* NaLaCu2Sb2 (space group P-6m2): r2SCAN energy above competing phases 49 meV/atom, states at Fermi level 0.19 per eV per atom
* cubic diamond (C): LDA Poisson's ratio (Hill average) 0.078, longitudinal speed of sound in a polycrystal 18.12 km/s, transverse speed of sound in a polycrystal 12.26 km/s, elastic Debye temperature 2254 K [observed: Poisson's ratio 0.07 (diamond, 298 K), longitudinal speed of sound 18000 m/s (diamond), transverse speed of sound 12.3 km/s (diamond, derived from measured elastic constants), Debye temperature 1840 K (diamond, calorimetric, specific heat)]